{"formula": "Sc2IrAg", "sg": "P4/mmm, tetragonal", "xc": "MACE-MPA-0 (machine-learned potential)", "bulk modulus [GPa]": 105}